cubic boron phosphide, under uniaxial strain of +2.4% in the [001] direction by DFT-r2SCAN -> hole mass (harmonic mean over directions) 0.261 m_e, energy relative to the unstrained cell 6.968 meV/atom, uniaxial stress, positive in tension 8.116 GPa
AlB₂N₂P [No. 119], (001)-plane biaxial strain: +2.4%, cell clamped out of plane by DFT-r2SCAN -> hole mass (harmonic mean over directions) 0.401 m_e
BaInBO3F2 [P-62c] by PBE+D3(BJ) (remark: doubtful) -> hole mass (harmonic mean over directions) 2.794 m_e
K2Te [Fm-3m], +1% uniaxial strain along [001] by DFT-r2SCAN (remark: doubtful) -> hole mass (harmonic mean over directions) 2.670 m_e